Simulation summary

r2SCAN+rVV10 predicts that orthorhombic Sr2MgP2 [Cmc2_1, #36] (temp. 600 K) has a single-grain lattice thermal conductivity κ_l (a axis, 100 nm grain) of 1.9 W/m-K, a lattice contribution to the thermal conductivity along b within one grain of size 100 nm of 1.0 W/m-K and a lattice thermal conductivity κ_L of an individual 100 nm crystallite along the c axis of 1.3 W/m-K.
r2SCAN gives tetragonal ZnAu2O4 [I4_1/amd, #141] (temp. 300 K) a single-grain lattice thermal conductivity κ_l (a axis, 100 nm grain) of 9.4 W/m-K, a lattice contribution to the thermal conductivity along b within one grain of size 100 nm of 9.4 W/m-K and a lattice thermal conductivity κ_L of an individual 100 nm crystallite along the c axis of 1.2 W/m-K.
r2SCAN+rVV10 gives orthorhombic Hg2BeTe3 [Cmc2_1, #36] (temp. 300 K) a single-grain lattice thermal conductivity κ_l (a axis, 100 nm grain) of 0.38 W/m-K, a lattice contribution to the thermal conductivity along b within one grain of size 100 nm of 0.46 W/m-K and a lattice thermal conductivity κ_L of an individual 100 nm crystallite along the c axis of 0.50 W/m-K.
r2SCAN predicts that monoclinic Zn2AlAsO6 [C2/c, #15] (temp. 600 K) has a single-grain lattice thermal conductivity κ_l (a axis, 100 nm grain) of 2.6 W/m-K, a lattice contribution to the thermal conductivity along b within one grain of size 100 nm of 3.7 W/m-K and a lattice thermal conductivity κ_L of an individual 100 nm crystallite along the c axis of 4.7 W/m-K.
r2SCAN predicts that hexagonal Sr3(BO3)P [P6_3/mmc, #194] (temp. 600 K) has a single-grain lattice thermal conductivity κ_l (a axis, 100 nm grain) of 1.4 W/m-K, a lattice contribution to the thermal conductivity along b within one grain of size 100 nm of 1.4 W/m-K and a lattice thermal conductivity κ_L of an individual 100 nm crystallite along the c axis of 1.1 W/m-K.
r2SCAN predicts that monoclinic Cr2VS4 [Cm, #8] (temp. 600 K) has a single-grain lattice thermal conductivity κ_l (a axis, 100 nm grain) of 3.2 W/m-K, a lattice contribution to the thermal conductivity along b within one grain of size 100 nm of 4.5 W/m-K and a lattice thermal conductivity κ_L of an individual 100 nm crystallite along the c axis of 3.4 W/m-K.
r2SCAN gives Y3MgAlS7 [P63] (at 300 K) a single-grain lattice thermal conductivity κ_l (a axis, 100 nm grain) of 1.2 W/m-K, a lattice contribution to the thermal conductivity along b within one grain of size 100 nm of 1.2 W/m-K and a lattice thermal conductivity κ_L of an individual 100 nm crystallite along the c axis of 2.0 W/m-K.